DFT results

B4Th (P4/mbm, No. 127) was studied in DFT-r2SCAN, where its modulus of elasticity in shear equals 187 GPa, its Young's modulus E equals 430 GPa, its Poisson's ratio equals 0.15, its crystallographic density D_x equals 8.42 g cm⁻³, its B equals 204 GPa and its Ranganathan–Ostoja-Starzewski anisotropy index equals 0.04. In experiments on B4Th (P4/mbm), the Young's modulus is 148 GPa (B4Th type) and the density is 8.45 g/cm³ (tetragonal, theoretical density).

the (11-20) FeSbZr surface (P6_3mc, No. 186) (8.6 Å thin film) was studied in MS0 (remark: doubtful), where its E_vac − E_F equals 4.17 eV.

CdSnSb2 (I-42d) (-1.2% biaxial strain in the (100) plane) was studied in PET-MAD-S 1.6+D3(BJ) (machine-learned potential), where its frequency of the lowest Γ-point optical mode (negative values denote imaginary frequencies) equals 36.69 cm^-1.

Within HSE06+SOC, wurtzite InSb is found to have an intrinsic electrical conductivity in the a direction divided by the relaxation time at 300 K of 0.049 ×10¹⁸ per Ω m s, an intrinsic electrical conductivity in the a direction divided by the relaxation time at 600 K of 0.39 ×10¹⁸ per Ω m s, an intrinsic electrical conductivity in the a direction divided by the relaxation time at 900 K of 0.96 ×10¹⁸ per Ω m s, a relaxation-time-normalized electrical conductivity of the undoped crystal parallel to the c axis at 300 K of 0.044 ×10¹⁸ per Ω m s, a relaxation-time-normalized electrical conductivity of the undoped crystal parallel to the c axis at 600 K of 0.38 ×10¹⁸ per Ω m s and a relaxation-time-normalized electrical conductivity of the undoped crystal parallel to the c axis at 900 K of 0.95 ×10¹⁸ per Ω m s.

Within DFT-r2SCAN, Hf2IrNi2 (P4/mbm, No. 127) is found to have a hyperbolic spectral bandwidth Δ(ħω) of 0.00 eV and an average interband ε₂ between 800 and 2500 nm of 38.

The (010) surface of TbHO2 (P21/m) (3.6 Å film) was studied in HSEsol, where its surface electron affinity χ equals 1.15 eV.

Ge2NiTi (P4/nmm, No. 129) was studied in DFT-r2SCAN, where its wavelength of the dip in reflectivity equals 640 nm and its R at the reflectance dip equals 53 %.

Within DFT-r2SCAN, MgNiIrIn (F-43m) is found to have a calculated E_g^SOC of 0.00 eV.